First-principles data

| Compound | Space group | Functional | Result |
|---|---|---|---|
| ScTiO3 | R-3c | PBE | unit cell volume (hexagonal axes) 333.1 Å³; number of formula units Z 6 |
| spessartine garnet Mn3Al2Si3O12 | - | rev-vdW-DF2 | cell volume V (Z = 8) 1587 Å³ |
| HfSnSe4 | Cmmm | PET-OMat-S (machine-learned potential) | volume of the conventional unit cell 330.2 Å³; number of formula units Z 2 |
| PbGeO2 | P4/nmm | LDA | cell volume V (8 atoms) 128.9 Å³ |
| Pr4NiSb4 | P-43m | r2SCAN | volume of the conventional unit cell (9 atoms) 271.9 Å³; volume per atom 30.21 Å³ |
| Li3GaSiO5 | Pna2_1 | HSE06 | unit cell volume 407.2 Å³; number of atoms in the cell 40 |
| Ca3Nb2O8 | R-3m | r2SCAN | volume of the conventional unit cell (hexagonal axes) 586.6 Å³; number of formula units Z 3; volume per atom 15.04 Å³ |
| NiSi2 | Fm-3m | r2SCAN | unit cell volume (Z = 4) 156.1 Å³; volume per atom 13.01 Å³ |
| Sc2Zn16Ge | R3m | r2SCAN | conventional cell volume (hexagonal axes) 863.6 Å³; number of formula units Z 3 |
| Sn2SiGe5 | Cm | HSE06 | conventional cell volume 403.9 Å³; number of formula units Z 2; volume per atom 25.24 Å³ |
| SrCuGe3 | I4mm | r2SCAN | volume of the conventional unit cell (10 atoms) 199.4 Å³; volume per atom 19.94 Å³ |
| Ba4BiTe2Br | I4/mmm | PBEsol | conventional cell volume 663.5 Å³; number of formula units Z 2 |
| Cu2HgSnSe2S2 | Fmm2 | MACE-MPA-0 (machine-learned potential) | unit cell volume (Z = 4) 757.7 Å³; volume per atom 23.68 Å³ |
| ZnCdTe2 | P-4m2 | bond-order (force field) | cell volume 122.4 Å³; number of formula units Z 1; volume per atom 30.61 Å³ |
| Th2N2S | P-3m1 | PBE | unit cell volume 97.20 Å³; number of formula units Z 1; volume per atom 19.44 Å³ |
| Ho4MgS7 | C2/m | r2SCAN+rVV10 | volume of the conventional unit cell 521.5 Å³; number of formula units Z 2 |
| ScAlO3 | Cm | MACE-MPA-0 (machine-learned potential) | unit cell volume 228.5 Å³; number of formula units Z 4; volume per atom 11.43 Å³ |
| Ca3Mg4In4 | Immm | r2SCAN | cell volume (22 atoms) 594.9 Å³; volume per atom 27.04 Å³ |
| Mn3V2O8 | P4_332 | HSE06 | unit cell volume (52 atoms) 619.3 Å³ |
| CrVO5 | Cm | r2SCAN+U | unit cell volume 181.7 Å³; number of atoms in the cell 14 |
| AlInGa6N8 | Cm | GFN1-xTB (tight binding) | volume of the unit cell (32 atoms) 426.9 Å³ |
| Hf4CoP | P321 | r2SCAN | cell volume 323.3 Å³; number of atoms in the cell 18 |
| Rb2AlF6 | P-3m1 | PBEsol | unit cell volume (9 atoms) 139.8 Å³ |
| In3AlP4 | R3m | SOGGA | unit-cell volume (hexagonal axes, 24 atoms) 572.4 Å³; volume per atom 23.85 Å³ |
| Fe2HfIn | Pmma | r2SCAN | conventional cell volume 133.8 Å³; number of formula units Z 2; volume per atom 16.73 Å³ |
| Zn5S3Se2 | R3m | LDA | conventional cell volume (hexagonal axes, 30 atoms) 606.8 Å³ |
| Cs2(AsF6)F2 | C2/m | r2SCAN | unit cell volume (Z = 2) 490.6 Å³ |
| Sc6NS2 | P2_1/c | r2SCAN | volume of the conventional unit cell 324.2 Å³; number of atoms in the cell 18; volume per atom 18.01 Å³ |
| BaSrBiSbO6 | Cm | rev-vdW-DF2 | unit-cell volume (Z = 2) 308.4 Å³ |
| Mn6Ga2C | P4/mmm | r2SCAN | volume of the conventional unit cell 120.0 Å³; number of formula units Z 1 |
| Ga38As33 | P31m | r2SCAN+rVV10 | conventional cell volume (71 atoms) 1592 Å³; volume per atom 22.42 Å³ |
| NiPt6Sb | Fmmm | r2SCAN | unit cell volume (32 atoms) 492.5 Å³ |